According to PBEsol+DMFT at 600 K with a fixed double counting, orthorhombic LaNi₂AsN (Cmcm, no. 63) has a magnetic-ion character at the poorer band edge in DMFT, set to 0 if gapless or if a wide band determines the gap of 0.0 %.
At the PBEsol+DMFT at 600 K with a fixed double counting level, C14 Laves phase TiFe2 (P63/mmc) (double counting: fixed, kelvin: 600) shows a magnetic-ion character at the poorer band edge in DMFT, set to 0 if gapless or if a wide band determines the gap of 0.0 %.